1. CuAg$_{7}$Zn$_{4}$ in P$\bar{1}$, no. 2: DFT-r2SCAN Cu-3d N(E$_{F}$) per eV per Cu atom 0.074, Ag-4d N(E$_{F}$) per eV per Ag atom 0.037, Zn-3d N(E$_{F}$) per eV per Zn atom 0.005